Simulation summary

Ba$_3$O$_5$Sc$_2$Te in #123, temperature: 600 K
functional: r²SCAN
lattice thermal conductivity: 2.0 W/(m K)
isotopically pure lattice thermal conductivity: 2.0 W/(m K)
lattice thermal conductivity in 100 nm grains: 1.7 W/(m K)
lattice thermal diffusivity: 0.96 mm²/s
isochoric heat capacity: 2.09 MJ/(m³ K)
heat capacity weighted anharmonic linewidth percent of frequency: 5.5

AsP$_3$Si$_2$Zn$_2$ in #5, temperature: 300 K
functional: r²SCAN
lattice thermal conductivity: 23 W/(m K)
isotopically pure lattice thermal conductivity: 24 W/(m K)
lattice thermal conductivity in 100 nm grains: 6.6 W/(m K)
lattice thermal diffusivity: 13 mm²/s
isochoric heat capacity: 1.81 MJ/(m³ K)
heat capacity weighted anharmonic linewidth percent of frequency: 0.71

nickel(II) orthosilicate spinel, temperature: 300 K
functional: r2SCAN+U
lattice thermal conductivity: 28 W/(m K)
isotopically pure lattice thermal conductivity: 29 W/(m K)
lattice thermal conductivity in 100 nm grains: 13 W/(m K)
lattice thermal diffusivity: 9.2 mm²/s
isochoric heat capacity: 3.08 MJ/(m³ K)
heat capacity weighted anharmonic linewidth percent of frequency: 0.97

CoCr$_2$SSe$_3$ in #8, temperature: 300 K
functional: r²SCAN
lattice thermal conductivity (a): 2.6 W/(m K)
lattice thermal conductivity (b): 4.6 W/(m K)
lattice thermal conductivity (c): 3.8 W/(m K)

FeMg$_2$O$_6$Sb in #146, temperature: 600 K
functional: r2SCAN+U
lattice thermal conductivity: 5.6 W/(m K)
isotopically pure lattice thermal conductivity: 5.6 W/(m K)
lattice thermal conductivity in 100 nm grains: 4.1 W/(m K)
lattice thermal diffusivity: 1.6 mm²/s
isochoric heat capacity: 3.60 MJ/(m³ K)
heat capacity weighted anharmonic linewidth percent of frequency: 2.8

Y2MgTe4 in C2/m, at 300 K
functional: r2SCAN+rVV10
lattice thermal conductivity (a): 1.9 W/(m K)
lattice thermal conductivity (b): 2.9 W/(m K)
lattice thermal conductivity (c): 2.2 W/(m K)

Nd3NiAlS7 in P63, #173, calculated at 300 K
functional: r²SCAN
lattice thermal conductivity (a): 1.4 W/(m K)
lattice thermal conductivity (b): 1.4 W/(m K)
lattice thermal conductivity (c): 2.4 W/(m K)

Zn2Mn2Nb2O9 in P-3c1, at 300 K
functional: r2SCAN+U
lattice thermal conductivity (a): 2.0 W/(m K)
lattice thermal conductivity (b): 2.0 W/(m K)
lattice thermal conductivity (c): 2.2 W/(m K)